DFT results

GdPd$_3$ (space group Pm-3m, No. 221)
functional: DFT-r2SCAN
unit cell volume: 69.68 Å³
number of atoms in the cell: 4

AgCuMgSiTe$_4$ (space group I-4, No. 82)
functional: r2SCAN+rVV10
unit cell volume: 463.5 Å³
number of atoms in the cell: 16

HgBe2SeTe2 (space group C222)
functional: DFT-r2SCAN
volume of the unit cell (12 atoms): 270.5 Å³

Ba2TiMoO6 (space group Fm-3m)
functional: DFT-r2SCAN
unit-cell volume (Z = 4): 518.4 Å³

Sc$_2$Rh$_4$ZnGe (space group R-3m, No. 166)
functional: DFT-r2SCAN
cell volume (hexagonal axes): 353.5 Å³
number of atoms in the cell: 24
volume per atom: 14.73 Å³

W$_3$VMn$_8$ (space group P3m1, No. 156)
functional: MACE-MPA-0 (machine-learned potential)
unit-cell volume: 147.8 Å³
number of formula units Z: 1
volume per atom: 12.32 Å³

SrSeO$_4$ (space group P2$_1$/c, No. 14)
functional: DFT-PBE
unit cell volume: 366.2 Å³
number of formula units Z: 4

RbLiZnSe$_2$ (space group P3m1, No. 156)
functional: r2SCAN+rVV10
volume of the unit cell: 122.6 Å³
number of formula units Z: 1
volume per atom: 24.52 Å³